- Y-Rh-Ir-Zn compound Y3RhIr2Zn3 (space group #189): DFT (r2SCAN) hull distance 7 meV/atom, cohesive energy Ec 4.80 eV atom⁻¹, DOS at the Fermi level 0.43 per eV per atom, γ_band 9.09 mJ/(mol K²), crystal density 9.32 g/cm³, formation energy per atom including spin-orbit coupling -0.728 eV atom⁻¹
- lead tantalum titanium oxide Pb3TaTi2O9 (space group #164), keeping the Ba3TaTi2O9 lattice: PBEsol+DMFT linear specific heat coefficient γ 15.51 mJ/(mol K²)
- gadolinium tin iodide Gd2SnI2 (space group #164): r2SCAN+rVV10 vibrational entropy at 50 K 44.5 J/(mol K), vibrational entropy at 100 K 107.5 J/(mol K), vibrational entropy at 200 K 187.0 J/(mol K), vibrational entropy at 298 K 235.0 J/(mol K), vibrational entropy at 600 K 321.5 J/(mol K), vibrational entropy at 1000 K 385.0 J/(mol K)
- B19 TiPt (space group Pmma), (110) surface, 4.7 Å film: PBEsol+DMFT linear specific heat coefficient γ 6.314 mJ/(mol K²)
- Ag9Zn2Ga (space group P4/mmm): DFT (r2SCAN) hull distance 26 meV/atom, cohesive energy Ec 2.63 eV atom⁻¹, DOS at the Fermi level 0.28 per eV per atom, γ_band 7.9 mJ/(mol K²), crystal density 9.75 g/cm³
- zirconium copper arsenide ZrCu2As2 (space group #164): DFT (r2SCAN) hull distance 0.0 meV/atom, cohesive energy Ec 4.42 eV atom⁻¹, DOS at the Fermi level 0.12 per eV per atom, γ_band 1.45 mJ/(mol K²), crystal density 7.14 g/cm³
- NiZr2S4 (space group Cm): DFT (r2SCAN) constant-volume heat capacity (Cv, 50 K) 29.4 J/(mol K), constant-volume heat capacity (Cv, 100 K) 82.6 J/(mol K), constant-volume heat capacity (Cv, 200 K) 138.6 J/(mol K), constant-volume heat capacity (Cv, 298 K) 156.1 J/(mol K), constant-volume heat capacity (Cv, 600 K) 169.4 J/(mol K), constant-volume heat capacity (Cv, 1000 K) 172.9 J/(mol K)
- TaFe2B4 (space group Immm): DFT (r2SCAN) hull distance 34 meV/atom, cohesive energy Ec 6.45 eV atom⁻¹, DOS at the Fermi level 0.31 per eV per atom, γ_band 5.04 mJ/(mol K²), crystal density 9.23 g/cm³, formation energy per atom including spin-orbit coupling -0.442 eV atom⁻¹
- rock-salt LiCl (space group Fm-3m): DFT (r2SCAN) vibrational entropy at 50 K 3.4 J/(mol K), vibrational entropy at 100 K 16.0 J/(mol K), vibrational entropy at 200 K 40.8 J/(mol K), vibrational entropy at 298 K 58.4 J/(mol K), vibrational entropy at 600 K 91.8 J/(mol K), vibrational entropy at 1000 K 117.0 J/(mol K); vs lab value: standard entropy 59.33 J/(mol K) (298.15 K)
- rock-salt AmSe: r2SCAN+rVV10 hull distance 0.0 meV/atom, cohesive energy Ec 4.77 eV atom⁻¹, DOS at the Fermi level 0.28 per eV per atom, γ_band 1.32 mJ/(mol K²), crystal density 9.91 g/cm³, formation energy per atom including spin-orbit coupling -2.064 eV atom⁻¹
- calcium cobalt antimonide CaCoSb2 (space group #129), at 8 GPa: PBEsol+DMFT linear specific heat coefficient γ 13.496 mJ/(mol K²)
- barium indium arsenide BaIn2As2 (space group #10): r2SCAN+rVV10 vibrational entropy at 50 K 33.5 J/(mol K), vibrational entropy at 100 K 86.5 J/(mol K), vibrational entropy at 200 K 160.5 J/(mol K), vibrational entropy at 298 K 208.0 J/(mol K), vibrational entropy at 600 K 293.5 J/(mol K), vibrational entropy at 1000 K 357.0 J/(mol K)
- niobium platinum silicide NbPtSi (space group #62): DFT (r2SCAN) hull distance 0.0 meV/atom, cohesive energy Ec 6.46 eV atom⁻¹, DOS at the Fermi level 0.49 per eV per atom, γ_band 3.48 mJ/(mol K²), crystal density 11.52 g/cm³, formation energy per atom including spin-orbit coupling -0.852 eV atom⁻¹
- Mn-Fe-Ga compound MnFeGa (space group #107): PBEsol+DMFT linear specific heat coefficient γ 10.818 mJ/(mol K²)
- nickel palladium selenide NiPd3Se8 (space group #12): r2SCAN+rVV10 hull distance 7 meV/atom, cohesive energy Ec 3.64 eV atom⁻¹, DOS at the Fermi level 0.40 per eV per atom, γ_band 11.2 mJ/(mol K²), crystal density 7.19 g/cm³
- Sr6CaY2Cu6Ga3O21 (space group #9): DFT (r2SCAN) hull distance 3 meV/atom, cohesive energy Ec 5.18 eV atom⁻¹, DOS at the Fermi level 0.09 per eV per atom, γ_band 8.2 mJ/(mol K²), crystal density 5.54 g/cm³
- HfN (hafnium(III) nitride) (space group #194): DFT (r2SCAN) 298.15 K entropy 41.46 J/(mol K); vs lab value: HfN (cubic, Fm-3m): standard entropy 45.2 J/(mol K) (298 K)
- Sc3Ru2 (space group I4/mmm): DFT (r2SCAN) hull distance 0.0 meV/atom, cohesive energy Ec 5.50 eV atom⁻¹, DOS at the Fermi level 0.48 per eV per atom, γ_band 5.70 mJ/(mol K²), crystal density 6.11 g/cm³
- Ca-Bi compound CaBi4 (space group #15): r2SCAN+rVV10 hull distance 78 meV/atom, cohesive energy Ec 2.79 eV atom⁻¹, DOS at the Fermi level 0.39 per eV per atom, γ_band 4.60 mJ/(mol K²), crystal density 9.13 g/cm³, formation energy per atom including spin-orbit coupling -0.294 eV atom⁻¹
- platinum chromium oxide Pt3CrO8 (space group #186): DFT (r2SCAN) hull distance 106 meV/atom, cohesive energy Ec 4.51 eV atom⁻¹, DOS at the Fermi level 0.14 per eV per atom, γ_band 4.0 mJ/(mol K²), crystal density 9.20 g/cm³, formation energy per atom including spin-orbit coupling -0.933 eV atom⁻¹
- Mg3ZrAu4 (space group P4/mmm): DFT (r2SCAN) hull distance 24 meV/atom, cohesive energy Ec 3.67 eV atom⁻¹, DOS at the Fermi level 0.37 per eV per atom, γ_band 6.96 mJ/(mol K²), crystal density 10.93 g/cm³, formation energy per atom including spin-orbit coupling -0.616 eV atom⁻¹
- barium hafnium nitride BaHfN2 (space group #129): DFT (r2SCAN) vibrational entropy at 50 K 12.8 J/(mol K), vibrational entropy at 100 K 37.2 J/(mol K), vibrational entropy at 200 K 77.6 J/(mol K), vibrational entropy at 298 K 108.4 J/(mol K), vibrational entropy at 600 K 170.8 J/(mol K), vibrational entropy at 1000 K 220.0 J/(mol K)
- thallium manganese chromium sulfide Tl2Mn2CrS6 (space group #12): DFT (r2SCAN) hull distance 5 meV/atom, cohesive energy Ec 3.69 eV atom⁻¹, DOS at the Fermi level 0.36 per eV per atom, γ_band 9.3 mJ/(mol K²), crystal density 5.29 g/cm³, formation energy per atom including spin-orbit coupling -0.767 eV atom⁻¹
- Sr-Ag-Zn-Sn compound SrAgZnSn2 (space group #119): DFT (r2SCAN) hull distance 5 meV/atom, cohesive energy Ec 2.92 eV atom⁻¹, DOS at the Fermi level 0.22 per eV per atom, γ_band 2.60 mJ/(mol K²), crystal density 6.59 g/cm³, formation energy per atom including spin-orbit coupling -0.387 eV atom⁻¹